DFT results

Q: What does DFT-r2SCAN give for Au$_8$Ga$_3$La$_3$ (space group C2/m) (remark: metallic, and in good metals electrons carry most of the heat)?
A: The bulk over shear modulus is 3.23, the longitudinal sound speed is 3.33 km/s, the transverse sound speed is 1.56 km/s, the mean sound speed is 1.76 km/s, the Debye temperature is 189 K and the minimum lattice thermal conductivity is 0.47 W/(m K).

Q: What does HSE06 with spin–orbit coupling give for a MgZnO (Mg content 25%)/MgZnO (Mg content 37.5%) heterostructure (substrate: ZnO(0001))?
A: The electron barrier from the first layer into the second is 0.183 eV, the calculated first layer's gap is 3.037 eV and the calculated second layer's gap is 3.341 eV.